LAK run on Rh2Al3 [No. 164] finished: unit cell volume = 78.31 Å³, number of formula units Z = 1
WC run on WPtRh [I4mm] finished: unit cell volume = 88.64 Å³, number of formula units Z = 2
hybrid DFT (HSE06) run on Ir4Ga3Ge [P4/mmm] finished: unit cell volume (8 atoms) = 111.6 Å³
PET-OMAD-S (machine-learned potential) run on Ca2BeN2 [I4/mmm] finished: cell volume V (Z = 2) = 141.9 Å³
RPBE run on cubic NaClO3 finished: cell volume V (20 atoms) = 332.2 Å³, volume per atom = 16.61 Å³
DFT (r2SCAN) run on Y2GaGe2 [No. 71] finished: volume of the unit cell = 215.2 Å³, number of atoms in the cell = 10
SOGGA run on Ba3CaO4 [No. 65] finished: volume of the unit cell = 300.7 Å³, number of formula units Z = 2, volume per atom = 18.79 Å³
WC run on L10 VPt finished: cell volume (2 atoms) = 27.73 Å³
DFT (r2SCAN) run on PbF4 [No. 139] finished: conventional cell volume = 146.8 Å³, number of formula units Z = 2, volume per atom = 14.68 Å³
hybrid DFT (HSE06) run on BaNCOI [No. 62] finished: unit cell volume (20 atoms) = 482.6 Å³
MACE-MPA-0 (machine-learned potential) run on Fe2Co5RuGa8 [I4/mmm] finished: volume of the conventional unit cell (32 atoms) = 395.1 Å³
HSE06+D3(BJ) run on Se [No. 12] finished: volume of the conventional unit cell = 99.62 Å³, number of atoms in the cell = 4
optB88-vdW run on AuSBr [No. 2] finished: volume of the conventional unit cell = 155.2 Å³, number of atoms in the cell = 6, volume per atom = 25.87 Å³
r²SCAN+rVV10 run on MnTaNb2S6 [P63/mcm] finished: cell volume (Z = 2) = 362.8 Å³, volume per atom = 18.14 Å³
PET-MAD-S 1.6 (machine-learned potential) run on B6P2AsSb3 [No. 156] finished: conventional cell volume (Z = 1) = 182.0 Å³
DFT (r2SCAN) run on NbCoAu [Cmcm] finished: conventional cell volume (12 atoms) = 184.6 Å³
PET-OMat-S (machine-learned potential) run on HfNi2Zn [P4/mmm] finished: unit cell volume = 56.46 Å³, number of atoms in the cell = 4
EAM (force field) run on NiAl7 [C2/m] finished: unit cell volume (Z = 2) = 243.4 Å³
r²SCAN+SOC run on Ru3ZnGe2 [No. 123] finished: unit cell volume (Z = 1) = 81.13 Å³, volume per atom = 13.52 Å³
MACE-MPA-0 (machine-learned potential) run on SrCuZn2In [No. 44] finished: cell volume = 219.0 Å³, number of atoms in the cell = 10
PET-OMat-S (machine-learned potential) run on HgInPTe [No. 160] finished: cell volume (hexagonal axes) = 374.2 Å³, number of atoms in the cell = 12, volume per atom = 31.19 Å³
PET-MAD-S 1.6 (machine-learned potential) run on In4SnSe8 [No. 160] finished: unit cell volume (hexagonal axes) = 1064 Å³, number of atoms in the cell = 39, volume per atom = 27.27 Å³
DFT (r2SCAN) run on Zr36Ni11N12I [No. 25] finished: cell volume = 981.6 Å³, number of atoms in the cell = 60, volume per atom = 16.36 Å³
DFT (r2SCAN) run on Na3Li2Co3N3 [P-62m] finished: unit cell volume = 156.9 Å³, number of atoms in the cell = 11
DFT-PBEsol run on Nd2FeNiO6 [No. 123] finished: volume of the conventional unit cell (Z = 1) = 106.4 Å³
DFT (r2SCAN) run on ordered YCoSi0.25Ge0.75 [No. 107] finished: conventional cell volume = 428.5 Å³, number of atoms in the cell = 24
PET-OMat-S (machine-learned potential) run on CuAl2-type FeGe2 finished: volume of the unit cell = 174.7 Å³, number of formula units Z = 4
DFT-PBEsol run on Au5Ag4Bi [No. 156] finished: unit cell volume = 203.6 Å³, number of atoms in the cell = 10, volume per atom = 20.36 Å³
DFT (r2SCAN) run on La4BiSb3 [No. 221] finished: conventional cell volume (8 atoms) = 285.7 Å³, volume per atom = 35.71 Å³
DFT (r2SCAN) run on CoAl2Si [No. 165] finished: unit cell volume = 313.0 Å³, number of atoms in the cell = 24
PET-OMat-S (machine-learned potential) run on ZrMoC [P31m] finished: volume of the unit cell (9 atoms) = 130.1 Å³, volume per atom = 14.46 Å³
hybrid DFT (HSE06) run on Gd3CuO6 [No. 2] finished: cell volume (10 atoms) = 134.0 Å³